First-principles data

Mg4Au2Zn (space group R-3m) / r²SCAN / optical reflectivity R at 450 nm 81 % / optical reflectivity R at 550 nm 78 % / optical reflectivity R at 633 nm 70 % / optical reflectivity R at 650 nm 70 %
Rh7Ir3 (space group C2/m) / r²SCAN / optical reflectivity R at 450 nm 78 % / optical reflectivity R at 550 nm 81 % / optical reflectivity R at 633 nm 81 % / optical reflectivity R at 650 nm 81 %
SrNiSi (space group P21/c) / r²SCAN / optical reflectivity R at 450 nm 43 % / optical reflectivity R at 550 nm 48 % / optical reflectivity R at 633 nm 47 % / optical reflectivity R at 650 nm 48 %
Ta₄NbB₆ (space group Cmmm) / r²SCAN / optical reflectivity R at 450 nm 47 % / optical reflectivity R at 550 nm 52 % / optical reflectivity R at 633 nm 56 % / optical reflectivity R at 650 nm 57 %